{"formula": "Mg₃Pt₄Sb₄Y", "sg": "No. 215", "xc": "DFT (PBEsol)", "average linear CTE at 300 K [ppm/K]": 11.06, "Grüneisen coefficient at a temperature of 300 K": 1.841, "heat capacity at constant pressure (300 K) [J/(mol K)]": 293.9, "entropy (298.15 K) [J/(mol K)]": 448.9}
{"formula": "Ga₂Pd₉Y", "sg": "No. 123", "xc": "r2SCAN meta-GGA", "E_hull [meV per atom]": 41, "cohesion energy [eV atom⁻¹]": 4.48, "density of states at the Fermi energy [per eV per atom]": 0.66, "bare linear specific-heat coefficient γb [mJ/(mol K²)]": 18.6, "D_calc [g/cm^3]": 10.58}
{"formula": "Mn₃Si₄Ti₂", "sg": "No. 64", "xc": "r2SCAN meta-GGA", "E_hull [meV per atom]": 131, "cohesion energy [eV atom⁻¹]": 4.62, "density of states at the Fermi energy [per eV per atom]": 0.51, "bare linear specific-heat coefficient γb [mJ/(mol K²)]": 10.71, "D_calc [g/cm^3]": 5.19}
{"formula": "CuMnNi₂", "sg": "No. 123", "xc": "r2SCAN meta-GGA", "E_hull [meV per atom]": 41, "cohesion energy [eV atom⁻¹]": 4.24, "density of states at the Fermi energy [per eV per atom]": 0.72, "bare linear specific-heat coefficient γb [mJ/(mol K²)]": 6.76, "D_calc [g/cm^3]": 8.56}
{"formula": "AlGa₂Ti₅", "sg": "No. 139", "xc": "r2SCAN meta-GGA", "E_hull [meV per atom]": 64, "cohesion energy [eV atom⁻¹]": 4.48, "density of states at the Fermi energy [per eV per atom]": 1.04, "bare linear specific-heat coefficient γb [mJ/(mol K²)]": 19.68, "D_calc [g/cm^3]": 5.25}
{"formula": "MnTa₂W", "sg": "No. 225", "xc": "PBEsol+DMFT", "electronic specific heat coefficient Cel/T [mJ/(mol K²)]": 6.128}
{"formula": "Ge₁₂P₃Si₁₆Zn", "sg": "No. 1", "xc": "r2SCAN meta-GGA", "E_hull [meV per atom]": 80, "cohesion energy [eV atom⁻¹]": 4.13, "density of states at the Fermi energy [per eV per atom]": 0.15, "bare linear specific-heat coefficient γb [mJ/(mol K²)]": 11.2, "D_calc [g/cm^3]": 3.68}
{"formula": "InGa2Al2As5", "sg": "I-4m2", "xc": "r2SCAN meta-GGA", "average linear CTE at 300 K [ppm/K]": 4.754, "Grüneisen coefficient at a temperature of 300 K": 0.635, "heat capacity at constant pressure (300 K) [J/(mol K)]": 228.9, "entropy (298.15 K) [J/(mol K)]": 318.7}